## Nb₅C₂N₃ [C2/m, monoclinic]
PBEsol results
volume of the conventional unit cell: 214.4 Å³
number of formula units Z: 2

## Ti₃ZnIn₂ [P4/mmm, tetragonal]
PET-MAD-S 1.6 (machine-learned potential) results
volume of the conventional unit cell (Z = 1): 106.8 Å³

## SnP₂S₆ [R3, rhombohedral]
optB88-vdW results
volume of the conventional unit cell (hexagonal axes): 621.3 Å³
number of formula units Z: 3

## scheelite-type CaMoO4 [I41/a]
r²SCAN results
volume of the conventional unit cell (24 atoms): 312.4 Å³

## RbCoO2 [Pna21]
r²SCAN+U results
volume of the conventional unit cell: 264.2 Å³
number of formula units Z: 4
volume per atom: 16.51 Å³

## NiAs-type AuSn
LAK results
volume of the conventional unit cell (Z = 2): 99.86 Å³

## Ag₄Cu₃Al [I4/mmm, tetragonal]
r²SCAN results
volume of the conventional unit cell: 236.6 Å³
number of formula units Z: 2
volume per atom: 14.78 Å³

## Tl₂MoO₂F₄ [Cm, monoclinic]
r²SCAN results
volume of the conventional unit cell (Z = 2): 300.2 Å³
volume per atom: 16.68 Å³

## TiAlGe [P-62m]
PET-OMat-S (machine-learned potential) results
volume of the conventional unit cell (9 atoms): 145.1 Å³
volume per atom: 16.12 Å³

## Nb₆IrCo [I4/mmm, tetragonal]
PET-OMat-S (machine-learned potential) results
volume of the conventional unit cell: 272.1 Å³
number of atoms in the cell: 16

## SrPdF₆ [R3̄m, rhombohedral]
rev-vdW-DF2 results
volume of the conventional unit cell (hexagonal axes, 24 atoms): 324.1 Å³

## CdZn5O6 [R3]
PBEsol results
volume of the conventional unit cell (hexagonal axes): 449.9 Å³
number of atoms in the cell: 36
volume per atom: 12.50 Å³

## MgZnO2 [R-3m]
MACE-MPA-0 (machine-learned potential) results
volume of the conventional unit cell (hexagonal axes): 118.8 Å³
number of atoms in the cell: 12

## K₄CdP₂ [R3̄m, rhombohedral]
PBEsol results
volume of the conventional unit cell (hexagonal axes, Z = 3): 729.5 Å³

## ZrSnPtS₆ [P3m1, trigonal]
rVV10 results
volume of the conventional unit cell (Z = 1): 197.1 Å³

## TiNb₃S₈ [P3̄m1, trigonal]
LDA results
volume of the conventional unit cell (12 atoms): 211.6 Å³
volume per atom: 17.63 Å³

## 1T-chromium ditelluride [P3̄m1, trigonal]
r²SCANh results
volume of the conventional unit cell (Z = 1): 80.64 Å³
volume per atom: 26.88 Å³

## barium tungsten oxide [I4₁/amd, tetragonal]
HSE06 results
volume of the conventional unit cell: 465.1 Å³
number of atoms in the cell: 24
volume per atom: 19.38 Å³

## BaMgPH [P6₃mc, hexagonal]
PET-OMAD-S+D3(BJ) (machine-learned potential) results
volume of the conventional unit cell: 172.0 Å³
number of atoms in the cell: 8

## PdNi₇Si₈ [Pm, monoclinic]
PBE results
volume of the conventional unit cell (16 atoms): 201.5 Å³

## Cd₅ZnS₃Se₃ [R3, rhombohedral]
PBEsol results
volume of the conventional unit cell (hexagonal axes): 910.9 Å³
number of formula units Z: 3

## Ag₂CuSn [Pmmm, orthorhombic]
LDA results
volume of the conventional unit cell: 65.51 Å³
number of atoms in the cell: 4
volume per atom: 16.38 Å³

## FeOsO₄ [I4₁md, tetragonal]
r²SCAN+U results
volume of the conventional unit cell (Z = 4): 255.6 Å³
volume per atom: 10.65 Å³

## TaW₂B₄ [Immm, orthorhombic]
LDA results
volume of the conventional unit cell (Z = 2): 133.3 Å³